Computed values

Calculations on K₂ZnGe₂O₆ (C222₁, No. 20) with r2SCAN yield an elastic stiffness C11 of 52.8 GPa, an elastic stiffness C12 of 30.9 GPa, an elastic stiffness C13 of 36.0 GPa, an elastic stiffness C22 of 94.2 GPa, an elastic stiffness C23 of 35.2 GPa and an elastic stiffness C33 of 120 GPa. Calculations on C9H11Br2NO2 (P-1) with r2SCAN+rVV10 yield an n-type DOS effective mass of 4.8 m₀, a conduction band effective density of states Nc at 300 K of 2.6e+20 per cm³, a splitting between the lowest and second-lowest conduction bands of 0.24 eV, an effective hole mass of 13 m₀, a density of states effective mass of holes of 9.9 m₀ and a hole effective density of states (Nv) at 300 K of 7.8e+20 per cm³. With r2SCAN, we obtain for Sr₇Mg₁₆CrO₂₄ (Cm, No. 8) a B0 of 118 GPa. With r2SCAN+rVV10, we obtain for C₃H₁₀NBr (P2₁/m, No. 11) an electron effective mass m* of 1.10 m₀. With r2SCAN, we obtain for Hf₂AuP (R3̄m, No. 166) an unscreened Drude plasma energy of 3.38 eV, a smallest principal value of unscreened ħω_p of 2.99 eV, a lowest plasmon frequency of 13.99 eV, a −ε1/ε2 at 633 nm of 0.15, an opaque-surface solar absorptance α_sol of 44 % and a luminous transmittance of a 10 nm thick film of 29 %. With r2SCAN, we obtain for Mg₄Au₅Ge (P4/mmm, No. 123) a Vzz at the Ge nucleus of -3.38 ×10²¹ V/m², a quadrupole asymmetry parameter for germanium of 0.00, an absolute value of the nuclear quadrupole coupling constant of germanium of 16.0 MHz and a highest NQR transition frequency for Ge of 2.67 MHz. Calculations on a H interstitial in GeAsSe (Pnna, No. 52) with r2SCAN+rVV10 with HSE06 band edges yield an emission linewidth at 300 K for hole capture by the -1 charge state of 0.34 eV. Calculations on FeCl2·2H2O (C2/m) with r2SCAN+U+rVV10 yield a K/G of 2.77, a P-wave velocity VP of 4.21 km/s, a transverse speed of sound of 2.08 km/s, a vm of 2.33 km/s, a θ_Debye of 303 K and a minimum lattice contribution to the thermal conductivity of 0.88 W/mK. Calculations on ZnSe (R3m, No. 160) with r2SCAN yield an elastic stiffness C11 of 108 GPa, an elastic stiffness C12 of 49.0 GPa, an elastic stiffness C13 of 37.4 GPa, an elastic stiffness C33 of 123 GPa, an elastic stiffness C44 of 25.6 GPa and an elastic stiffness C14 of -3.5 GPa. Calculations on CaCdZnO₃ (P2₁/m, No. 11) with PET-OMAD-S (machine-learned potential) yield an atomic volume of 12 Å3/atom. Calculations on TaCrPd₆ (P4/mmm, No. 123) with r2SCAN yield an absolute value of the nuclear quadrupole coupling constant of chromium of 7.15 MHz and a highest NQR transition frequency for Cr of 3.57 MHz. With r2SCAN, we obtain for the (010) surface of HgUO4 (Cmmm) a surface energy σ of 0.3 J m-2. With PBEsol, we obtain for SrCa₂Te₃ (P3̄m1, No. 164) an electron effective mass m* of 0.33 m₀. Calculations on a film of HfS₂(0001) (P3̄m1) on MoSe₂(0001) (P6₃/mmc) with r2SCAN+rVV10 yield a work of interfacial separation of 0.275 J m-2, a closest atomic contact across the interface of 3.42 Å and an interfacial dipole energy of 0.0537 eV. With r2SCAN and r2SCAN+rVV10, we obtain for C₁₂H₆N₄O₂Zn (Pc, No. 7) (remark: signs depend on the cell's orientation) a r21 (ionic) of 0.50 pm/V, a r42 (ionic) of -0.31 pm/V, a r11 (ionic) of -0.44 pm/V, a r62 (ionic) of 0.02 pm/V, a r23 (ionic) of 0.10 pm/V and a r31 (ionic) of 0.20 pm/V. With r2SCAN, we obtain for Li₂CdGeCl₆ (R3, No. 146) a Vzz at the Cd nucleus of 0.89 ×10²¹ V/m², a quadrupole asymmetry parameter for cadmium of 0.00, a Vzz at the Ge nucleus of 0.35 ×10²¹ V/m², a quadrupole asymmetry parameter for germanium of 0.00, an absolute value of the nuclear quadrupole coupling constant of germanium of 1.64 MHz and a highest NQR transition frequency for Ge of 0.273 MHz.